{"compound": "Al9 Fe3 Y1", "space_group": "C2/m", "method": "DFT-r2SCAN", "energy above the convex hull [meV per atom]": 0.0, "atomisation energy per atom [eV per atom]": 4.22, "DOS at the Fermi level [per eV per atom]": 0.33, "unrenormalized Sommerfeld coefficient γ_0 [mJ/(mol K²)]": 10.0, "density [g/cc]": 4.24}
{"compound": "B1 Ni1 Rh2", "space_group": "Pnma", "method": "DFT-r2SCAN", "energy above the convex hull [meV per atom]": 21, "atomisation energy per atom [eV per atom]": 5.65, "DOS at the Fermi level [per eV per atom]": 0.63, "unrenormalized Sommerfeld coefficient γ_0 [mJ/(mol K²)]": 5.96, "density [g/cc]": 10.03}